DFT results

[r2SCAN+rVV10] Ta4BTe8 in Pbam, C_i defect: volume change on inserting one C atom = 28.1 Å^3, Δμ_tot of the cell upon incorporation of a single C atom = 0.00 Bohr magnetons